{"formula": "Al8PAs3Sb4", "sg": "C2", "xc": "DFT (PBEsol)", "remark": "doubtful", "average high-frequency dielectric constant": 10.93, "static refractive index n(0) averaged over directions": 3.305}
{"formula": "rhombohedral CaGa₄P₄S", "sg": "R3m", "xc": "r2SCAN+D3(BJ)-ATM", "average high-frequency dielectric constant": 8.280, "static refractive index n(0) averaged over directions": 2.877}